cubic perovskite CdCsF3 was studied in PBEsol, where its unit-cell volume (5 atoms) equals 88.57 Å³ and its volume per atom equals 17.71 Å³.
Within MACE-MPA-0 (machine-learned potential), SnCo2Ni5 in I4/mmm is found to have a unit-cell volume of 192.1 Å³, a number of atoms in the cell of 16 and a volume per atom of 12.01 Å³.
Within PBEsol, Hf2Au in I4/mmm is found to have a unit-cell volume of 118.4 Å³, a number of formula units Z of 2 and a volume per atom of 19.73 Å³.
NbHfF6 in Fm-3m was studied in r²SCAN (remark: doubtful: a missing or small moment may come from starting with too little spin, or none), where its unit-cell volume equals 573.3 Å³ and its number of atoms in the cell equals 32.